## GaSc4O [Cmcm]
r²SCAN results
principal component of the electric field gradient at the gallium site: 3.85 ×10²¹ V/m²
quadrupole asymmetry parameter for gallium: 0.52
absolute value of eQV_zz/h at the gallium nucleus: 15.9 MHz
highest NQR transition frequency for Ga: 8.30 MHz
principal component of the electric field gradient at the oxygen site: 1.31 ×10²¹ V/m²
quadrupole asymmetry parameter for oxygen: 0.42

## La3CaS4 [Pm-3m]
r²SCAN+rVV10 results
principal component of the electric field gradient at the calcium site: 0.00 ×10²¹ V/m²
principal component of the electric field gradient at the lanthanum site: -1.15 ×10²¹ V/m²
quadrupole asymmetry parameter for lanthanum: 0.00
absolute value of eQV_zz/h at the lanthanum nucleus: 5.70 MHz
highest NQR transition frequency for La: 1.22 MHz

## Sc3MnAg3S8 [R-3m]
r²SCAN results
principal component of the electric field gradient at the scandium site: 1.41 ×10²¹ V/m²
quadrupole asymmetry parameter for scandium: 0.26
absolute value of eQV_zz/h at the scandium nucleus: 7.52 MHz
highest NQR transition frequency for Sc: 1.60 MHz

## Sc2MgHf [P4/mmm]
r²SCAN results
principal component of the electric field gradient at the scandium site: 0.05 ×10²¹ V/m²
quadrupole asymmetry parameter for scandium: 0.00
absolute value of eQV_zz/h at the scandium nucleus: 0.280 MHz
highest NQR transition frequency for Sc: 0.060 MHz
principal component of the electric field gradient at the magnesium site: -0.32 ×10²¹ V/m²
quadrupole asymmetry parameter for magnesium: 0.00

## Sn6Te5S [C2/m]
r²SCAN+rVV10 results
principal component of the electric field gradient at the sulfur site: 0.47 ×10²¹ V/m²
quadrupole asymmetry parameter for sulfur: 0.03
absolute value of eQV_zz/h at the sulfur nucleus: 0.782 MHz
highest NQR transition frequency for S: 0.391 MHz

## RhTa4C2 [Cmcm]
r²SCAN results
principal component of the electric field gradient at the rhodium site: 10.7 ×10²¹ V/m²
quadrupole asymmetry parameter for rhodium: 0.88
principal component of the electric field gradient at the carbon site: -0.30 ×10²¹ V/m²
quadrupole asymmetry parameter for carbon: 0.28

## ZrY2P3 [I4/mmm]
r²SCAN results
principal component of the electric field gradient at the yttrium site: 1.98 ×10²¹ V/m²
quadrupole asymmetry parameter for yttrium: 0.00
principal component of the electric field gradient at the zirconium site: -5.97 ×10²¹ V/m²
quadrupole asymmetry parameter for zirconium: 0.00
absolute value of eQV_zz/h at the zirconium nucleus: 25.4 MHz
highest NQR transition frequency for Zr: 7.62 MHz

## Sn2PdY [P4/nmm]
r²SCAN results
principal component of the electric field gradient at the yttrium site: 0.54 ×10²¹ V/m²
quadrupole asymmetry parameter for yttrium: 0.00
principal component of the electric field gradient at the palladium site: -1.75 ×10²¹ V/m²
quadrupole asymmetry parameter for palladium: 0.00
absolute value of eQV_zz/h at the palladium nucleus: 27.9 MHz
highest NQR transition frequency for Pd: 8.37 MHz

## CsBaVTe4 [P21/m]
r²SCAN+rVV10 results
principal component of the electric field gradient at the cesium site: 2.92 ×10²¹ V/m²
quadrupole asymmetry parameter for cesium: 0.55
absolute value of eQV_zz/h at the cesium nucleus: 0.242 MHz
highest NQR transition frequency for Cs: 0.050 MHz
principal component of the electric field gradient at the barium site: 6.16 ×10²¹ V/m²
quadrupole asymmetry parameter for barium: 0.44

## Al2Ca3Na2F14 [I2_13]
r²SCAN results
principal component of the electric field gradient at the sodium site: -1.34 ×10²¹ V/m²
quadrupole asymmetry parameter for sodium: 0.00
absolute value of eQV_zz/h at the sodium nucleus: 3.37 MHz
highest NQR transition frequency for Na: 1.68 MHz
principal component of the electric field gradient at the calcium site: 1.81 ×10²¹ V/m²
quadrupole asymmetry parameter for calcium: 0.82

## LaFeIrO6 [P312]
r²SCAN+U results
principal component of the electric field gradient at the oxygen site: 6.36 ×10²¹ V/m²
quadrupole asymmetry parameter for oxygen: 0.24
absolute value of eQV_zz/h at the oxygen nucleus: 3.94 MHz
highest NQR transition frequency for O: 1.17 MHz

## UYNaS4 [Imma]
r²SCAN+rVV10 results
principal component of the electric field gradient at the sodium site: -0.187 ×10²¹ V/m²
quadrupole asymmetry parameter for sodium: 0.12
absolute value of eQV_zz/h at the sodium nucleus: 0.469 MHz
highest NQR transition frequency for Na: 0.235 MHz
principal component of the electric field gradient at the yttrium site: -2.95 ×10²¹ V/m²
quadrupole asymmetry parameter for yttrium: 0.55

## SnZnSi2O6 [C2/c]
r²SCAN results
principal component of the electric field gradient at the zinc site: 11.5 ×10²¹ V/m²
quadrupole asymmetry parameter for zinc: 0.49
absolute value of eQV_zz/h at the zinc nucleus: 33.9 MHz
highest NQR transition frequency for Zn: 9.74 MHz
principal component of the electric field gradient at the tin site: -22.3 ×10²¹ V/m²
quadrupole asymmetry parameter for tin: 0.46

## PtNa2C2 [P-3m1]
r²SCAN results
principal component of the electric field gradient at the sodium site: 1.07 ×10²¹ V/m²
quadrupole asymmetry parameter for sodium: 0.00
absolute value of eQV_zz/h at the sodium nucleus: 2.68 MHz
highest NQR transition frequency for Na: 1.34 MHz
principal component of the electric field gradient at the carbon site: -4.63 ×10²¹ V/m²
quadrupole asymmetry parameter for carbon: 0.00

## Y3BiS6 [R-3]
r²SCAN+rVV10 results
principal component of the electric field gradient at the yttrium site: -5.11 ×10²¹ V/m²
quadrupole asymmetry parameter for yttrium: 0.56

## Al2Ga2Ba [I4/mmm]
r²SCAN results
principal component of the electric field gradient at the barium site: 4.99 ×10²¹ V/m²
quadrupole asymmetry parameter for barium: 0.00
absolute value of eQV_zz/h at the barium nucleus: 28.5 MHz
highest NQR transition frequency for Ba: 14.2 MHz
principal component of the electric field gradient at the gallium site: 1.42 ×10²¹ V/m²
quadrupole asymmetry parameter for gallium: 0.00